Computed values

Within r²SCAN, the La32PN31(100) surface (space group P4mm) is found to have a specific surface energy of 0.65 J m⁻².
Rb2Mg2TeO6 (space group C2/m) was studied in r²SCAN, where its Mg quadrupolar coupling constant C_Q (absolute value) equals 5.85 MHz, its position of the highest-frequency peak in the magnesium NQR spectrum equals 1.72 MHz, its EFG V_zz (Te) equals 3.42 ×10²¹ V/m² and its EFG asymmetry parameter η at the Te site equals 0.25.
Within r²SCAN, ScHfCu2Sn2 (space group P3m1) is found to have a density of electronic states at ε_F of 0.37 per eV per atom.
Within r²SCAN, WRhIr2 (space group Amm2) is found to have a mean atomic volume of 14.3 A^3/atom.
NaCd2ZnF8 (space group Cmmm) was studied in r²SCAN, where its energy above the convex hull equals 46 meV atom⁻¹, its crystal binding energy relative to isolated atoms equals 3.34 eV atom⁻¹ and its calculated density equals 4.63 g/cm3.
Within r2SCAN+rVV10, Tl3PrTm2Se6 (space group C2/m) is found to have a m_h* (⊥ ab plane) of 0.17 mₑ, a hole effective mass along the a axis of 0.44 mₑ and a m*_h,b of 0.44 mₑ.
Within r²SCAN, TaNi3Pd2 (space group Cmmm) is found to have a density of electronic states at ε_F of 0.52 per eV per atom.
Within PET-OMAD-S+D3(BJ) (machine-learned potential), Cd2SCl2 (space group P-3m1) is found to have an E_f of -0.96 eV atom⁻¹.
Within r2SCAN+rVV10, Fr2RbGdCl6 (space group Fm-3m) is found to have a Gd spin moment magnitude (with SOC) of 6.91 μB and a total spin magnetic moment with spin-orbit coupling of 6.97 μB per formula unit.
Ni2FeTe2 (space group P21/m) was studied in r²SCAN, where its mean atomic volume equals 18.1 A^3/atom.
Sc6C2ON2 (space group C2/m) was studied in r²SCAN, where its plasma frequency ω_p equals 1.35 eV, its RMS Fermi velocity equals 2.04 ×10⁵ m/s, its resistivity–mean free path product (ρλ) equals 66.1 ×10⁻¹⁶ Ω m², its min. plasma freq. equals 1.28 eV, its largest intraband plasma frequency equals 1.46 eV and its resistivity scaling figure of merit ρλ for the best axis equals 51.5 ×10⁻¹⁶ Ω m².
Within GGA-PBEsol, LiMnPO (space group Pmma) is found to have a reflectivity R(λ = 589 nm) of 39.51 %, an index of refraction n for 589 nm light of 3.453, a k at 589 nm of 1.733, an index of refraction n for 193 nm light of 1.557 and a k at 193 nm of 1.616.
(H3O)Ga(H5O2)F5·2H2O (space group Pc) was studied in r2SCAN+rVV10, where its H 1s PDOS per atom integrated over occupied states equals 0.4, its band center ε_1s − E_VBM of occupied H states equals -6.17 eV, its F 2p PDOS per atom integrated over occupied states equals 5.6 and its band center ε_2p − E_VBM of occupied F states equals -1.92 eV.
Within HSE, the K2CrO4(010) surface (space group Pnma) (O termination above K2CrO2, from the bulk band edges) is found to have a VBM depth below vacuum of 7.59 eV.
Within r2SCAN+SOC, holes in BaCaZnTe3 (space group Cmcm) is found to have a thermopower at 600 K for a doping level of 1e+18 cm⁻³ of 556 μV/K, a thermopower at 600 K for a doping level of 1e+19 cm⁻³ of 361 μV/K, a thermopower at 600 K for a doping level of 1e+20 cm⁻³ of 190 μV/K and a thermopower at 600 K for a doping level of 1e+21 cm⁻³ of 62 μV/K.
C10H10Br6CuN2 (space group P-1) was studied in r2SCAN+rVV10 shifted to the HSE06 gap, where its calculated absorption threshold measured from the band-gap energy equals 0.16 eV, its direct absorption onset at α = 10 μm⁻¹ equals 2.93 eV, its coefficient of direct absorption for 589 nm light equals 0.00 per μm and its maximum theoretical PV efficiency for a 0.5-micrometer-thick absorber (direct absorption only) equals 11.6 %.
Pu2Br3F (space group C2/m) was studied in r2SCAN+rVV10, where its Pu spin moment magnitude (with SOC) equals 4.70 μB and its total spin magnetic moment with spin-orbit coupling equals 11.73 μB per formula unit.
Within r2SCAN and PBEsol+U, Sr2MnHfS5 (space group Cmc21) is found to have a 11 component of the elastic stiffness tensor in Voigt notation of 114 GPa, a 12 component of the elastic stiffness tensor in Voigt notation of 26.6 GPa, a 13 component of the elastic stiffness tensor in Voigt notation of 24.8 GPa, a 22 component of the elastic stiffness tensor in Voigt notation of 79.0 GPa, a 23 component of the elastic stiffness tensor in Voigt notation of 33.6 GPa and a 33 component of the elastic stiffness tensor in Voigt notation of 48.7 GPa.
Cr2Al (space group I4/mmm) was studied in r²SCAN, where its absorptance averaged over the solar spectrum in the opaque limit equals 47 %, its T_lum (film thickness 10 nm) equals 18 %, its width of the hyperbolic region equals 0.00 eV and its avg. Im ε_inter for λ from 800 to 2500 nm equals 23.
Within LAK, V2CSb (space group P63/mmc) (remark: doubtful: it includes the strain energy of another functional's geometry) is found to have an E_f of -0.25 eV atom⁻¹.
Within WC, CaZnLaAg (space group P4mm) (remark: doubtful: it includes the strain energy of another functional's geometry) is found to have an E_f of -0.26 eV atom⁻¹.
Within r2SCAN+rVV10 with HSE06 band edges, Se_Sb in tetradymite-type Sb2Te2Se is found to have a transition level ε(0/-) measured from the VBM of 0.00 eV and a transition level ε(0/-) measured down from the CBM of 0.34 eV.
Within r²SCAN, TiRh5 (space group Cmmm) (at 15 GPa) is found to have a wavenumber of the lowest-lying optical phonon at the Brillouin zone centre (negative if imaginary) of 153.6 cm-1.
Within r²SCAN, Y12Ni6Sb (space group Im-3) is found to have a fractional change in magnetic moment per fractional change in volume of 10.8 and a hydrostatic bulk modulus of 59.4 GPa.
Within r²SCAN, V2Cr3Si3 (space group Ibam) is found to have a V 3d PDOS per atom integrated over occupied states of 4.1, an E_F-referenced center of mass of the occupied V 3d partial DOS of -1.94 eV, a Cr 3d PDOS per atom integrated over occupied states of 5.2, an E_F-referenced center of mass of the occupied Cr 3d partial DOS of -2.38 eV, a Si 3p PDOS per atom integrated over occupied states of 3.0 and an E_F-referenced center of mass of the occupied Si 3p partial DOS of -4.05 eV.
Holes in CuAlCOCl4 (space group P-1) was studied in HSE06+SOC (remark: The holes are so heavy that they may hop rather than move in bands, which the calculation assumes), where its thermopower at 300 K for a doping level of 1e+18 cm⁻³ equals 761 μV/K, its thermopower at 300 K for a doping level of 1e+19 cm⁻³ equals 563 μV/K, its thermopower at 300 K for a doping level of 1e+20 cm⁻³ equals 364 μV/K and its thermopower at 300 K for a doping level of 1e+21 cm⁻³ equals 161 μV/K.
Ba3Ir4Ge16 (space group I4/mmm) was studied in r²SCAN, where its density of states at the Fermi level with spin-orbit coupling equals 0.44 per eV per atom.
Within WC, B3AlAs4 (space group Amm2) is found to have a calculated lowest direct bandgap of 0.560 eV.
TbFe4Si2 (space group Pnnm) was studied in r²SCAN (remark: 4f moments left out), where its largest atom-resolved magnetic moment equals 2.60 μB, its magnetization equals 1.08 T, its spin polarization ratio at the Fermi energy (absolute value) equals 23 % and its ferromagnetic stabilization energy relative to the lowest competing magnetic order equals 7 meV per magnetic atom.
Within r2SCAN+SOC, Rh3Bi2S2 (space group C2/m) (remark: The undoped crystal's own electrons and holes change the coefficient by 10 μV/K or more up to 10²¹ per cm³ at 300 K, up to 10²¹ at 600 K and up to 10²¹ at 900 K, and the second set's often at heavier doping and lower temperature too. Those values, of which some even have their sign reversed, hang on the overlap, and on giving electrons and holes the same relaxation time. r2SCAN can close a real gap) is found to have a Seebeck coefficient S of the undoped material at 300 K along the principal axis of lowest conductivity of -13 μV/K, a Seebeck coefficient S of the undoped material at 600 K along the principal axis of lowest conductivity of -20 μV/K and a Seebeck coefficient S of the undoped material at 900 K along the principal axis of lowest conductivity of -26 μV/K.
Within r2SCAN+D3(BJ), a two-dimensional structure of ZrS2Br2 (space group P-1) (1 layer) is found to have a direction-averaged hole mass m_h (harmonic mean) of 6.275 mₑ.
Ga on In's site in bixbyite In2O3 (space group Ia-3) was studied in HSE, where its transition level ε(+/0) measured from the VBM equals 0.24 eV and its transition level ε(+/0) measured down from the CBM equals 2.36 eV.